Q: What does DFT-r2SCAN give for NiTi3S6 (R-3)?
A: The Ni-site Vzz is 0.34 ×10²¹ V/m², the EFG asymmetry parameter η at the Ni site is 0.00, the absolute value of eQV_zz/h at the nickel nucleus is 1.32 MHz, the Ni NQR frequency ν_NQR (highest line) is 0.659 MHz, the S-site Vzz is 3.88 ×10²¹ V/m² and the EFG asymmetry parameter η at the S site is 0.22.